| Compound | Space group | Theory | Result |
|---|---|---|---|
| RhSc₃Y₃Si₂ | P-62m, #189 | optPBE-vdW | cell volume V (9 atoms) 203.3 Å³ |
| Pb₂CsF₅ | I4/mmm, #139 | rev-vdW-DF2 | cell volume V 306.8 Å³; number of atoms in the cell 16 |
| Ni3Rh2O6 | C2/m | r2SCAN+U | cell volume V (Z = 2) 225.3 Å³; volume per atom 10.24 Å³ |
| GaIn₂P₃ | C2/m, #12 | HSE06 hybrid DFT | cell volume V 231.8 Å³; number of atoms in the cell 12 |
| Y₂GeCl₂ | R-3m, #166 | HSE06+D3 | cell volume V (hexagonal axes, Z = 3) 402.9 Å³ |
| Fe3GeO6 | Cm | r2SCAN+U | cell volume V (Z = 2) 224.2 Å³; volume per atom 11.21 Å³ |
| RuTa | R-3m, #166 | DFT (PBEsol) | cell volume V (hexagonal axes, Z = 3) 94.41 Å³ |
| SnSi₃Ge₄ | I-42m, #121 | r2SCAN meta-GGA | cell volume V 366.8 Å³; number of formula units Z 2 |
| cotunnite-type CaH2 | Pnma | PBE+D3 | cell volume V (12 atoms) 136.2 Å³ |
| CoKS₂ | P-3m1, #164 | r2SCAN meta-GGA | cell volume V (Z = 1) 73.68 Å³ |
| Ga₃AgSc₂ | P3m1, #156 | DFT (PBEsol) | cell volume V (Z = 1) 107.3 Å³ |
| Si₆MoWCo₄ | I4/mmm, #139 | PET-OMat-S (machine-learned potential) | cell volume V (24 atoms) 286.9 Å³ |
| Mg7SiN6 | Ibam | DFT (PBE) | cell volume V (56 atoms) 648.5 Å³; volume per atom 11.58 Å³ |
| SiGe | Pmma, #51 | DFT (PBEsol) | cell volume V (4 atoms) 85.09 Å³ |
| Be₄CdS₂Se₃ | Imm2, #44 | r2SCAN0 | cell volume V 356.3 Å³; number of formula units Z 2 |
| Ga₂Te₁₁N₂H₄ | P1, #1 | HSE06+D3 | cell volume V 450.3 Å³; number of atoms in the cell 19; volume per atom 23.70 Å³ |
| PbCa₂Br₆ | C2/m, #12 | r2SCAN+D3(BJ) | cell volume V 603.3 Å³; number of formula units Z 2 |
| C₁₂H₁₂CdI₂N₂ | C2/c, #15 | r2SCAN+rVV10 | cell volume V 1404 Å³; number of formula units Z 4 |
| Na₅AtBr₄ | C2/m, #12 | r2SCAN+rVV10 | cell volume V (20 atoms) 553.8 Å³; volume per atom 27.69 Å³ |
| magnesium aluminate | Cmcm, #63 | rigid-ion Morse (force field) | cell volume V 238.2 Å³; number of formula units Z 4 |
| In₁₄Mg₄Sb₁₇ | I-4m2, #119 | r2SCAN+rVV10 | cell volume V (70 atoms) 2370 Å³ |
| Cu₂In₃Ca₂ | C2/m, #12 | PET-OMat-S (machine-learned potential) | cell volume V (Z = 2) 322.3 Å³ |
| aluminum phosphate | Cmcm, #63 | r2SCAN+rVV10 | cell volume V 229.2 Å³; number of formula units Z 4 |
| delafossite silver indium oxide | - | r2SCAN+D4 | cell volume V (hexagonal axes) 175.4 Å³; number of formula units Z 3 |